r2SCAN+rVV10 predicts that B2AsP [I-42d] has a κph,a (300 K, r2SCAN BTE) of 268.94 W/mK, a lattice contribution to the thermal conductivity along b at room temperature (Boltzmann transport, r2SCAN meta-GGA) of 268.94 W/mK, a c-axis lattice thermal conductivity at room temperature from the Boltzmann transport equation with r2SCAN of 268.31 W/mK, a phonon MFP at 50% of cumulative κL at room temperature from the Boltzmann transport equation with r2SCAN of 745.8 nm, a κL (avg., isotopically pure, 300 K, r2SCAN-BTE) of 280.62 W/mK and a relative weight of four-phonon processes in the scattering of heat-conducting phonons at room temperature (r2SCAN Boltzmann transport) of 3.5 %.